Calculated properties

With DFT (LDA), we obtain for Ag4Mg2Ba in I4/mmm an enthalpy of formation of -0.24 eV per atom.
Calculations on Mg2KCsAs2 in P4mm with r²SCAN+rVV10 yield a density of states effective mass for electrons of 0.19 m_0, an electron effective density of states (Nc) at 300 K of 2e+18 cm⁻³, a ΔE to next CB of 0.29 eV, a hole effective mass mp* of 0.80 m_0, a hole density-of-states effective mass of 2.1 m_0 and a Nv at 300 K of 7.4e+19 cm⁻³.
Calculations on a film of TaC(100) on Ge2Sb2Te5(0001) with r²SCAN+rVV10 yield a shortest distance across the interface of 3.08 Å and an interfacial dipole energy of -0.552 eV.
Calculations on pseudowollastonite-type SrSiO3 (300 K) with DFT (r2SCAN) yield a cubic-to-harmonic force ratio in percent at classical thermal displacements of 14, a four-phonon scattering as a percentage of all scattering of heat-carrying phonons of 8 and a coherence contribution to lattice thermal conductivity in percent of 11.